Simulation summary

Calculations on As1 Bi1 Ga2 [P4̄m2, no. 115] with DFT (PBE) yield a conventional cell volume (Z = 1) of 113.9 Å³.
Calculations on Au4 Cu2 La1 [Pc, no. 7] with r2SCAN meta-GGA yield a volume of the conventional unit cell (Z = 4) of 514.9 Å³.
With r2SCAN+rVV10, we obtain for germanium monosulfide [Imm2, no. 44] (remark: doubtful: it relaxed to a cell whose proportions differ from the given one's by over 8%) a volume of the unit cell (Z = 4) of 189.0 Å³.
With PET-OMat-S (machine-learned potential), we obtain for As1 Au2 Ni2 P1 [P4mm, no. 99] a unit cell volume of 92.19 Å³ and a number of formula units Z of 1.
Calculations on Hf1 N3 Nb1 Ti1 [P3̄m1, no. 164] with DFT (PBEsol) yield a unit cell volume (Z = 2) of 124.8 Å³ and a volume per atom of 10.40 Å³.
Calculations on LaRh3TlS2 [R-3m] with DFT (PBE) yield a conventional cell volume (hexagonal axes) of 426.9 Å³ and a number of formula units Z of 3.
Calculations on cubic aluminum arsenide with r2SCAN meta-GGA yield a volume of the conventional unit cell (8 atoms) of 183.6 Å³.
Calculations on As1 Bi1 In4 P1 Sb1 [Pm, no. 6] with PBEsol+D3 yield a unit cell volume of 249.5 Å³ and a number of formula units Z of 1.
Calculations on In1 O6 Sr2 V1 [Fm3̄m, no. 225] with r2SCAN meta-GGA yield a volume of the unit cell (Z = 4) of 506.9 Å³ and a volume per atom of 12.67 Å³.
With PET-OMat-S (machine-learned potential), we obtain for Ag1 Cu1 Hg1 S4 Si1 [Pc, no. 7] a unit-cell volume (16 atoms) of 339.8 Å³.
Calculations on Ag2 Al7 La2 Sr1 [R3̄m, no. 166] with r2SCAN meta-GGA yield a unit cell volume (hexagonal axes, Z = 3) of 769.0 Å³ and a volume per atom of 21.36 Å³.
With r2SCAN meta-GGA, we obtain for Ho1 Mn1 Si1 [Pnma, no. 62] a conventional cell volume (Z = 4) of 224.8 Å³.
Calculations on CdZn4O5 [I4/mmm] with r2SCAN meta-GGA yield a conventional cell volume of 210.1 Å³, a number of atoms in the cell of 20 and a volume per atom of 10.50 Å³.
Calculations on Au1 La4 Rh3 [Pmm2, no. 25] with r2SCAN meta-GGA yield a unit cell volume (Z = 1) of 196.6 Å³.
Calculations on Al6 As1 P5 [P3m1, no. 156] with GFN1-xTB (tight binding) yield a volume of the unit cell of 257.6 Å³ and a number of formula units Z of 1.
With HSE12s+SOC, we obtain for As2 Ca1 La1 Pd2 [P3̄m1, no. 164] a volume of the conventional unit cell of 130.9 Å³ and a number of formula units Z of 1.
Calculations on Co4 Pd1 Pt3 [I4/mmm, no. 139] with HSE06 hybrid DFT (remark: doubtful: it relaxed to a cell whose proportions differ from the given one's by over 8%) yield a volume of the conventional unit cell of 227.3 Å³, a number of formula units Z of 2 and a volume per atom of 14.20 Å³.
Calculations on Li1 Lu2 Pt1 [Fm3̄m, no. 225] with PET-OMAD-S (machine-learned potential) yield a conventional cell volume (16 atoms) of 315.9 Å³.
Calculations on Ru1 W1 [R3, no. 146] with DFT (PBEsol) yield a unit cell volume (hexagonal axes, 24 atoms) of 354.8 Å³.
Calculations on Ba1 O4 Sn1 Sr1 [I4mm, no. 107] with r2SCAN+rVV10 yield a volume of the unit cell of 216.9 Å³, a number of formula units Z of 2 and a volume per atom of 15.49 Å³.
With HSE06+D3, we obtain for magnesium metagermanate [P2₁/m, no. 11] a unit cell volume (10 atoms) of 121.3 Å³ and a volume per atom of 12.13 Å³.
Calculations on Ba2 Cr1 N3 [Cmce, no. 64] with r2SCAN meta-GGA yield a conventional cell volume (48 atoms) of 862.6 Å³ and a volume per atom of 17.97 Å³.
Calculations on Cu1 Li4 O6 W1 [C2, no. 5] with r2SCAN meta-GGA yield a unit-cell volume (Z = 2) of 216.2 Å³.
Calculations on Cs2 Ge1 Te4 [Pnma, no. 62] with r2SCAN+rVV10 yield a volume of the conventional unit cell (28 atoms) of 1113 Å³.